Formula & Space group & Case & Theory & Remark & Result & experimental value \\
\hline
Mg$_6$ZnMnO$_8$ & P4/mmm, #123 & - & r²SCAN+U & without scattering by spins & r2SCAN+U phonon thermal conductivity in the a direction at 300 K from Boltzmann transport theory 20.82 W m⁻¹ K⁻¹; r2SCAN+U phonon thermal conductivity in the b direction at 300 K from the Boltzmann transport equation 20.82 W m⁻¹ K⁻¹; r²SCAN+U Boltzmann transport lattice thermal conductivity κ$_{lat}$ along [001] at 300 K 21.29 W m⁻¹ K⁻¹; r2SCAN+U Boltzmann-transport lattice thermal conductivity κ$_l$ along the highest-κ direction at 300 K 21.29 W m⁻¹ K⁻¹; orientation-averaged κ$_{ph}$ at 300 K with all elements monoisotopic (Boltzmann transport, r2SCAN with a Hubbard U correction) 21.63 W m⁻¹ K⁻¹ & - \\
Y$_4$In & I4/m, #87 & - & r2SCAN & - & ΔH$_f$ -0.20 eV per atom & - \\
ScCo$_2$B$_2$ & I4/mmm, #139 & (001) face, alternative termination, non-spin-polarized & r2SCAN & - & surface energy γ 2.36 J m⁻² & - \\
Ca$_7$Pd$_2$Au$_2$ & Imm2, #44 & - & r2SCAN & - & elastic stiffness C44 13.1 GPa; elastic stiffness C55 23.7 GPa; elastic stiffness C66 21.9 GPa & - \\
MgP$_2$O$_6$ & C2/m, #12 & - & PBEsol & - & lowest q = 0 optical phonon frequency ν$_{opt}$ (minus sign if imaginary) -245.5 cm^-1; orientationally averaged electronic relative permittivity ε$_r$,∞ 2.814; directionally averaged long-wavelength refractive index 1.678 & MgP2O6 (amorphous): refractive index 1.4974 (at 546.06 nm, melt-quenched glass) \\
Ce$_3$CdAlS$_7$ & P6$_3$, #173 & - & r²SCAN shifted to the HSE06 gap & - & refractive index n (λ → ∞) 2.28; high-frequency relative permittivity 5.20; n at 589 nm 2.35; Δn(λ → ∞) 0.006; Δn(589 nm) 0.006; V-number 26 & - \\
GdMnFeGe$_2$ & I$\bar{4}$m2, #119 & - & r2SCAN & - & net magnetization 0.00 Bohr magnetons per atom & - \\
C$_{14}$H$_{24}$Cl$_2$N$_4$O$_{10}$ & P$\bar{1}$, #2 & - & r²SCAN+rVV10 & - & energy separation between the two highest valence bands 0.06 eV & - \\